Calculations on the (10-1) surface of Al2Te2Se in Cc (against: water) with band alignment in G0W0 (on r²SCAN's bands) yield a surface G0W0 ionization potential of 7.04 eV, a surface EA (G0W0) of 3.60 eV, a G₀W₀ band-edge margin for HER at pH 7 of 0.43 eV, a hole driving force for water oxidation (G0W0, pH 7) of 1.79 eV and a limiting driving force for water splitting at pH 7 on the most stable surface (G0W0) of 0.43 eV.